Computed values

We ran HSE06+BSE on monoclinic GeGaF5 (C2/c) (on the lattice of SnGaF5) and found that its median photon energy of the optical transitions is 7.199 eV.

We ran HSE06+BSE on CdGeZn2O4 (P2/m) (on the lattice of CdSnZn2O4) and found that its median photon energy of the optical transitions is 5.158 eV.